Calculated properties

| crystal | symmetry | theory | result |
|---|---|---|---|
| RbHoTe2 | R-3m | r2SCAN+rVV10 | conventional cell volume (hexagonal axes, Z = 3) 437.9 Å³ |
| potassium actinium bismuth sulfide (KAc5Bi4S2) | P-3m1, No. 164 | optB86b-vdW | unit cell volume 440.5 Å³; number of formula units Z 1 |